Computed values

* monoclinic TlCr3S5 (No. 12), T/K = 600: r2SCAN phonon thermal conductivity along the a axis 0.67 W/m-K, b-direction phonon thermal conductivity kph 3.0 W/m-K, phonon thermal conductivity parallel to c 1.0 W/m-K
* monoclinic Cs2Nb3O5Cl7 (No. 15), T/K = 300: r2SCAN+rVV10 lattice thermal conductivity κL 0.75 W/m-K, isotopically pure lattice thermal conductivity 0.76 W/m-K, lattice contribution to the thermal conductivity with 100 nm grains 0.73 W/m-K, thermal diffusivity of the lattice 0.49 mm²/s, CV per unit volume 1.53 MJ/(m³ K), heat-capacity-weighted anharmonic linewidth (% of frequency) 6.1
* trigonal BaGaGeH (No. 156), T/K = 300: r2SCAN phonon thermal conductivity along the a axis 8.0 W/m-K, b-direction phonon thermal conductivity kph 8.0 W/m-K, phonon thermal conductivity parallel to c 5.6 W/m-K
* Ca4SbPO (I4mm), at 300 K: r2SCAN lattice thermal conductivity κL 2.7 W/m-K, isotopically pure lattice thermal conductivity 2.8 W/m-K, lattice contribution to the thermal conductivity with 100 nm grains 2.0 W/m-K, thermal diffusivity of the lattice 1.7 mm²/s, CV per unit volume 1.59 MJ/(m³ K), heat-capacity-weighted anharmonic linewidth (% of frequency) 3.9
* tetragonal Na2SrP4O12 (No. 125), T/K = 600: r2SCAN lattice thermal conductivity κL 1.3 W/m-K, isotopically pure lattice thermal conductivity 1.3 W/m-K, lattice contribution to the thermal conductivity with 100 nm grains 1.2 W/m-K, thermal diffusivity of the lattice 0.46 mm²/s, CV per unit volume 2.79 MJ/(m³ K), heat-capacity-weighted anharmonic linewidth (% of frequency) 7.0
* tetragonal CaGeO3 (No. 88), T/K = 600: r2SCAN lattice thermal conductivity κL 2.8 W/m-K, isotopically pure lattice thermal conductivity 2.8 W/m-K, lattice contribution to the thermal conductivity with 100 nm grains 2.4 W/m-K, thermal diffusivity of the lattice 0.89 mm²/s, CV per unit volume 3.14 MJ/(m³ K), heat-capacity-weighted anharmonic linewidth (% of frequency) 3.3
* orthorhombic Li4GeO4 (No. 63), T/K = 300: r2SCAN lattice thermal conductivity κL 10 W/m-K, isotopically pure lattice thermal conductivity 11 W/m-K, lattice contribution to the thermal conductivity with 100 nm grains 7.0 W/m-K, thermal diffusivity of the lattice 3.4 mm²/s, CV per unit volume 3.05 MJ/(m³ K), heat-capacity-weighted anharmonic linewidth (% of frequency) 2.0
* monoclinic IrSiS (No. 14), T/K = 600: r2SCAN phonon thermal conductivity along the a axis 12 W/m-K, b-direction phonon thermal conductivity kph 15 W/m-K, phonon thermal conductivity parallel to c 13 W/m-K
* BaS2 (C2/c), at 300 K: r2SCAN+rVV10 lattice thermal conductivity κL 3.3 W/m-K, isotopically pure lattice thermal conductivity 3.3 W/m-K, lattice contribution to the thermal conductivity with 100 nm grains 2.3 W/m-K, thermal diffusivity of the lattice 2.5 mm²/s, CV per unit volume 1.32 MJ/(m³ K), heat-capacity-weighted anharmonic linewidth (% of frequency) 2.1
* MgMn2O4 (I41/a), at 300 K: r2SCAN+U phonon thermal conductivity along the a axis 15 W/m-K, b-direction phonon thermal conductivity kph 15 W/m-K, phonon thermal conductivity parallel to c 17 W/m-K
* orthorhombic Rb2WS4 (No. 62), T/K = 300: r2SCAN+rVV10 phonon thermal conductivity along the a axis 0.40 W/m-K, b-direction phonon thermal conductivity kph 0.52 W/m-K, phonon thermal conductivity parallel to c 0.34 W/m-K
* BaHfN2 (P4/nmm), at 300 K: r2SCAN lattice thermal conductivity κL 6.4 W/m-K, isotopically pure lattice thermal conductivity 6.5 W/m-K, lattice contribution to the thermal conductivity with 100 nm grains 4.9 W/m-K, thermal diffusivity of the lattice 3.4 mm²/s, CV per unit volume 1.91 MJ/(m³ K), heat-capacity-weighted anharmonic linewidth (% of frequency) 1.7
* monoclinic InSbS (No. 12), T/K = 300: r2SCAN+rVV10 phonon thermal conductivity along the a axis 1.7 W/m-K, b-direction phonon thermal conductivity kph 9.8 W/m-K, phonon thermal conductivity parallel to c 2.8 W/m-K
* tetragonal ZnCN2 (No. 122), T/K = 300: r2SCAN lattice thermal conductivity κL 6.4 W/m-K, isotopically pure lattice thermal conductivity 6.5 W/m-K, lattice contribution to the thermal conductivity with 100 nm grains 4.1 W/m-K, thermal diffusivity of the lattice 3.0 mm²/s, CV per unit volume 2.10 MJ/(m³ K), heat-capacity-weighted anharmonic linewidth (% of frequency) 2.3
* InSb-I, T/K = 300: r2SCAN+rVV10 lattice thermal conductivity κL 16 W/m-K, isotopically pure lattice thermal conductivity 16 W/m-K, lattice contribution to the thermal conductivity with 100 nm grains 5.6 W/m-K, thermal diffusivity of the lattice 14 mm²/s, CV per unit volume 1.16 MJ/(m³ K), heat-capacity-weighted anharmonic linewidth (% of frequency) 1.0 [expt.: thermal conductivity 15.5 W/(m K)]
* orthorhombic RbAlSe2 (No. 70), T/K = 300: r2SCAN+rVV10 lattice thermal conductivity κL 1.0 W/m-K, isotopically pure lattice thermal conductivity 1.0 W/m-K, lattice contribution to the thermal conductivity with 100 nm grains 0.92 W/m-K, thermal diffusivity of the lattice 0.80 mm²/s, CV per unit volume 1.25 MJ/(m³ K), heat-capacity-weighted anharmonic linewidth (% of frequency) 3.9